Compound & Space group & Functional & Result \\
\hline
CsGaVF6 & P312 & r²SCAN+U & hull distance 32 meV/atom; volumetric mass density 3.75 g cm⁻³ \\
CdSbS2Br & #12 & r²SCAN+rVV10 & hull distance 0.0 meV/atom; atomization energy per atom 3.00 eV per atom; volumetric mass density 5.12 g cm⁻³; DFT+SOC formation energy -0.643 eV per atom \\
AlSn4S6 & Cc & r²SCAN+rVV10 & hull distance 138 meV/atom; atomization energy per atom 3.83 eV per atom; volumetric mass density 4.00 g cm⁻³; DFT+SOC formation energy -0.546 eV per atom \\
C12H18AgN5O3S & #31 & r²SCAN+rVV10 & hull distance 224 meV/atom; atomization energy per atom 4.52 eV per atom; volumetric mass density 1.96 g cm⁻³ \\
KCu(SO4)2 & #2 & r²SCAN & hull distance 35 meV/atom; atomization energy per atom 4.19 eV per atom; volumetric mass density 3.02 g cm⁻³ \\
Cs2KMn3F12 & C2/c & r²SCAN+U & hull distance 0.0 meV/atom; volumetric mass density 3.87 g cm⁻³ \\
Ni2CoMn3(PO4)6 & #1 & r²SCAN+U & hull distance 40 meV/atom; volumetric mass density 3.64 g cm⁻³ \\
Na2S2O6 & #162 & r²SCAN & hull distance 61 meV/atom; atomization energy per atom 4.19 eV per atom; volumetric mass density 2.51 g cm⁻³ \\
Cs4Rb3NaF8 & #166 & r²SCAN & hull distance 54 meV/atom; atomization energy per atom 3.64 eV per atom; volumetric mass density 4.26 g cm⁻³ \\
CmNbO4 & #13 & r²SCAN & hull distance 0.0 meV/atom; atomization energy per atom 6.92 eV per atom; volumetric mass density 8.57 g cm⁻³; total magnetic moment 0.00 μB per formula unit; DFT+SOC formation energy -3.307 eV per atom \\
HfOS & #129 & r²SCAN & hull distance 56 meV/atom; atomization energy per atom 6.80 eV per atom; volumetric mass density 9.30 g cm⁻³; DFT+SOC formation energy -2.744 eV per atom \\
C17H17FO2 & #2 & r²SCAN+rVV10 & hull distance 188 meV/atom; atomization energy per atom 4.98 eV per atom; volumetric mass density 1.41 g cm⁻³ \\
Am3O4Br & #63 & r²SCAN & hull distance 0.0 meV/atom; atomization energy per atom 5.49 eV per atom; volumetric mass density 9.60 g cm⁻³; DFT+SOC formation energy -3.097 eV per atom \\
MoSeS3Cl & P-1 & r²SCAN+rVV10 & hull distance 53 meV/atom; atomization energy per atom 3.78 eV per atom; volumetric mass density 3.80 g cm⁻³ \\
K3LaU2Te6 & #12 & r²SCAN+rVV10 & hull distance 0.0 meV/atom; atomization energy per atom 4.25 eV per atom; volumetric mass density 5.54 g cm⁻³; DFT+SOC formation energy -1.390 eV per atom \\
Sr2LaF7 & #156 & r²SCAN & hull distance 46 meV/atom; atomization energy per atom 5.67 eV per atom; volumetric mass density 5.01 g cm⁻³ \\